According to r2SCAN+SOC, electrons in Al₂Sr₃As₄ (space group C2/c, No. 15) has a highest power factor over relaxation time (with a coefficient of at least 100 microvolt per K, 300 K) of 9.0 ×10¹⁰ W/(m K² s).

According to r2SCAN+SOC, electrons in La2Te2S (space group Cmc21) has a highest power factor over relaxation time (300 K) of 3.5 ×10¹⁰ W/(m K² s), a highest power factor over relaxation time (600 K) of 8.9 ×10¹⁰ W/(m K² s) and a highest power factor over relaxation time (900 K) of 14 ×10¹⁰ W/(m K² s).

According to r2SCAN+SOC, holes in CaTe₂ (space group I4/mcm, No. 140) (remark: The undoped crystal's own electrons and holes change the coefficient by 10 μV/K or more up to 10¹⁸ per cm³ at 300 K, up to 10¹⁹ at 600 K and up to 10²⁰ at 900 K, and the second set's often at heavier doping and lower temperature too. Those values, of which some even have their sign reversed, hang on the gap, and on giving electrons and holes the same relaxation time. r2SCAN usually makes a gap too narrow. HSE06 gives these bands a gap of 0.58 eV) has a highest power factor over relaxation time (with a coefficient of at least 100 microvolt per K, 900 K) of 16 ×10¹⁰ W/(m K² s).

At the HSE06+SOC level, holes in GeSb₂Se₄ (space group R3̄m, No. 166) shows a highest power factor over relaxation time (300 K) of 17 ×10¹⁰ W/(m K² s) and a highest power factor over relaxation time (600 K) of 45 ×10¹⁰ W/(m K² s).

According to HSE06+SOC, holes in Sr₅Sb₃F (space group I4/mcm, No. 140) has a highest power factor over relaxation time (300 K) of 2.9 ×10¹⁰ W/(m K² s), a highest power factor over relaxation time (600 K) of 9.1 ×10¹⁰ W/(m K² s) and a highest power factor over relaxation time (900 K) of 17 ×10¹⁰ W/(m K² s).

At the HSE06 level, holes in half-Heusler BiPdHo shows a highest power factor over relaxation time (300 K) of 7.1 ×10¹⁰ W/(m K² s), a highest power factor over relaxation time (600 K) of 19 ×10¹⁰ W/(m K² s) and a highest power factor over relaxation time (900 K) of 32 ×10¹⁰ W/(m K² s).

According to HSE06+SOC, holes in AlScSr₂O₅ (space group Ima2, No. 46) has a highest power factor over relaxation time (300 K) of 13 ×10¹⁰ W/(m K² s), a highest power factor over relaxation time (600 K) of 30 ×10¹⁰ W/(m K² s) and a highest power factor over relaxation time (900 K) of 41 ×10¹⁰ W/(m K² s).

According to HSE06+SOC, electrons in barium fluorosilicate (space group R3̄m, No. 166) has a highest power factor over relaxation time (300 K) of 2.9 ×10¹⁰ W/(m K² s), a highest power factor over relaxation time (600 K) of 8.1 ×10¹⁰ W/(m K² s) and a highest power factor over relaxation time (900 K) of 14 ×10¹⁰ W/(m K² s).